DFT results

DFT-r2SCAN run on TaNb6C2N5 [P-6m2] finished: lattice constant a = 2.979 Å, lattice constant c = 20.07 Å
r²SCAN+rVV10 run on BaBiInBr6 [P-31c, #163] finished: volume = 39 Å³ per atom
r²SCAN+SOC run on RaBeSiO4 [Cm, #8] finished: r2SCAN gap with the coupling = 4.70 eV
sX-LDA run on ScPb2TaO6 [P4/mbm], -3% uniaxial strain along [100] finished: theoretical band gap = 2.4 eV
DFT-r2SCAN run on Ca2Au2Al [C2/c, #15] finished: absorption of a small sphere in water (400 to 700 nm) = 31 μm²/μm³, absorption of a small sphere in water (700 to 1350 nm) = 4.3 μm²/μm³
DFT-r2SCAN run on BiInO3 (bismuth indate) [R-3, #148] (remark: without LO-TO splitting) finished: highest zone-center phonon frequency = 549 cm⁻¹
r²SCAN+rVV10 run on C6H8Ag2N4O6S [P-1, #2] finished: formation energy = -0.4 eV per atom
r²SCAN+rVV10 run on C18H12CuKN2O2(001) [P-1, #2], terminated by H (out of CH) over H, H (out of CH), C, C, C, C (out of CH), 2 H, C, C (out of CH) and CH, from the bulk band edges finished: surface electron affinity = 2.5 eV